Computed values

mBEEF predicts that La6C2SnSb (space group Fm-3m, #225) has a density of states N(E) averaged over approximately EF ± 0.2 eV of 0.608 states/eV per atom.
r2SCAN gives ZrNb2Pt (space group Ama2) a density of states N(E) averaged over approximately EF ± 0.2 eV of 0.607 states/eV per atom.
v2-sregTM predicts that tungsten arsenide (WAs2) (space group C2/m, #12) (-1.2% biaxial strain in the (010) plane) has a density of states N(E) averaged over approximately EF ± 0.2 eV of 0.388 states/eV per atom.
HSE06 predicts that BaInSiF (space group P4/nmm, #129) has a density of states N(E) averaged over approximately EF ± 0.2 eV of 0.071 states/eV per atom.